DFT results

crystal  space group  functional  remark  result
BiS  P-3m1  rev-vdW-DF2  -  cell volume (12 atoms) 328.7 Å³; volume per atom 27.39 Å³
Pb3S2Se  Immm  PBEsol  -  cell volume V 319.3 Å³; number of atoms in the cell 12; volume per atom 26.61 Å³
ZnSnN2  R3m  SevenNet-0 (machine-learned potential)  -  unit cell volume (hexagonal axes, Z = 3) 168.6 Å³
ordered Rb0.5K0.5HI2  I422  MACE-MPA-0 (machine-learned potential)  -  unit cell volume (16 atoms) 608.4 Å³
Al3Be2Ni4  I4/mmm  r2SCAN  -  volume of the conventional unit cell (Z = 2) 192.6 Å³; volume per atom 10.70 Å³
TcPdO4  P21/c  r2SCAN  -  unit cell volume (Z = 2) 130.8 Å³
defect stannite Ga2S4Zn  -  r2SCAN+D4  -  unit cell volume 286.2 Å³; number of formula units Z 2
MnNbO6Pb2  P2_1/c  r2SCAN+rVV10  -  cell volume 253.4 Å³; number of formula units Z 2
NbTaW2Si2  Fmm2  HSE12s  -  cell volume 361.6 Å³; number of formula units Z 4; volume per atom 15.07 Å³
Cd2MgS3  Cc  PET-OMat-S (machine-learned potential)  -  cell volume V (24 atoms) 601.9 Å³; volume per atom 25.08 Å³
LaLiTe2  P3m1  TM  doubtful: the cell isn't fully relaxed  unit cell volume 134.3 Å³; number of atoms in the cell 4
C16H21AlClN  P-1  r2SCAN+rVV10  -  unit cell volume 753.6 Å³; number of atoms in the cell 80